## BaCr2Te4 (space group No. 11)
r2SCAN meta-GGA results
unit cell volume: 918.7 Å³
number of formula units Z: 4

## C7H11O15S2Sc3 (space group No. 2)
r2SCAN+rVV10 results
unit cell volume (76 atoms): 776.7 Å³
volume per atom: 10.22 Å³

## Ba4BiO6 (space group No. 167)
DFT (PBEsol) results
unit cell volume (hexagonal axes, 66 atoms): 1226 Å³

## CaSc2O4 (space group Pnma)
r2SCAN meta-GGA results
unit cell volume: 328.4 Å³
number of formula units Z: 4
volume per atom: 11.73 Å³

## ZrCuIn2 (space group No. 123)
TM results
unit cell volume: 75.72 Å³
number of formula units Z: 1
volume per atom: 18.93 Å³

## Tl3BrF2 (space group Cmcm)
HSEsol results
unit cell volume: 687.6 Å³
number of atoms in the cell: 24
volume per atom: 28.65 Å³

## InGaAl2O6 (space group Cm)
DFT (PBE) results
unit cell volume (20 atoms): 225.6 Å³

## ThNiGeSi (space group No. 63)
DFT (PBEsol) results
unit cell volume (Z = 4): 281.6 Å³

## CdZn4Te5 (space group No. 160)
PBEsol+D3 results
unit cell volume (hexagonal axes): 872.9 Å³
number of formula units Z: 3

## fluorite ceria
DFT (PBEsol) results
unit cell volume: 158.0 Å³
number of formula units Z: 4

## Ta3SbN4O4 (space group No. 8)
LDA+U results
unit cell volume: 320.5 Å³
number of formula units Z: 2

## B1 indium nitride
r2SCAN meta-GGA results
unit cell volume: 100.9 Å³
number of atoms in the cell: 8
volume per atom: 12.61 Å³

## Al7N2P2As3 (space group Cm)
r2SCAN meta-GGA results
unit cell volume: 498.6 Å³
number of atoms in the cell: 28

## K6NaF8 (space group No. 162)
r2SCAN meta-GGA results
unit cell volume (15 atoms): 271.4 Å³

## HgZn5S3Se3 (space group No. 156)
PBEsol+U results
unit cell volume (12 atoms): 256.7 Å³
volume per atom: 21.39 Å³

## LaNiPtSn2 (space group P21/m)
r2SCAN meta-GGA results
unit cell volume (10 atoms): 215.8 Å³